{"formula": "α-ZrNI", "sg": "Pmmn", "xc": "r2SCAN+D4", "volumetric mass density [g/cm3]": 5.22, "lab value": "density 5.31 g/cm³ (FeOCl type, X-ray density, X-ray powder diffraction)"}
{"formula": "ZrTaGe2", "sg": "R-3m", "xc": "PET-OMAD-S (machine-learned potential)", "G_Hill [GPa]": 57.04, "polycrystalline Young's modulus (Hill) [GPa]": 150.3, "elastic tensor component C11 [GPa]": 212.2, "elastic tensor component C12 [GPa]": 84.50, "elastic tensor component C13 [GPa]": 117.9, "elastic tensor component C33 [GPa]": 172.6}
{"formula": "BaPtH4", "sg": "Immm", "xc": "r2SCAN+rVV10", "volumetric mass density [g/cm3]": 6.71, "decomposition energy (negative if stable) [meV/atom]": -34, "cohesive energy E_c [eV atom⁻¹]": 3.59}
{"formula": "Mo6SiGe", "sg": "Pm-3", "xc": "PET-OMAD-S (machine-learned potential)", "formation energy per atom [eV atom⁻¹]": -0.29}